DFT results

According to r²SCAN, RbReO4 (space group I41/a) has a mean Bader atomic volume of rubidium of 26.1 Å³, a mean Bader atomic volume of rhenium of 11.4 Å³ and a mean Bader atomic volume of oxygen of 18.5 Å³.
At the r²SCAN level, In2Pt2Pd5 (space group C2/m, #12) shows a mean Bader atomic volume of palladium of 16.0 Å³, a mean Bader atomic volume of platinum of 17.9 Å³ and a mean Bader atomic volume of indium of 14.2 Å³.
At the r2SCAN+rVV10 level, PuYBa2S6 (space group P2_1/c, #14) shows a mean Bader atomic volume of barium of 27.1 Å³, a mean Bader atomic volume of yttrium of 14.2 Å³, a mean Bader atomic volume of plutonium of 17.4 Å³ and a mean Bader atomic volume of sulfur of 30.8 Å³.
At the r²SCAN level, InCu2Tb2 (space group P4/mbm, #127) shows a mean Bader atomic volume of terbium of 18.1 Å³, a mean Bader atomic volume of copper of 20.3 Å³ and a mean Bader atomic volume of indium of 28.5 Å³.
At the r2SCAN+rVV10 level, N3S4O2F (space group P2_1/c, #14) shows a mean Bader atomic volume of nitrogen of 16.1 Å³, a mean Bader atomic volume of sulfur of 14.8 Å³, a mean Bader atomic volume of oxygen of 17.0 Å³ and a mean Bader atomic volume of fluorine of 14.8 Å³.
According to r²SCAN, LaTi4S8 (space group R-3m) has a mean Bader atomic volume of lanthanum of 22.0 Å³, a mean Bader atomic volume of titanium of 9.1 Å³ and a mean Bader atomic volume of sulfur of 27.7 Å³.
According to r²SCAN, PdIrYSi2 (space group I-4m2, #119) has a mean Bader atomic volume of yttrium of 14.7 Å³, a mean Bader atomic volume of iridium of 22.4 Å³, a mean Bader atomic volume of palladium of 17.9 Å³ and a mean Bader atomic volume of silicon of 14.0 Å³.
According to r²SCAN, Au9Pd3Sr (space group C2/m, #12) has a mean Bader atomic volume of strontium of 17.6 Å³, a mean Bader atomic volume of palladium of 15.9 Å³ and a mean Bader atomic volume of gold of 19.7 Å³.